According to r²SCAN+rVV10, tetragonal Sr2RuNiSi2 [P-4m2, #115] has a unit cell volume of 141.6 Å³ and a number of atoms in the cell of 6.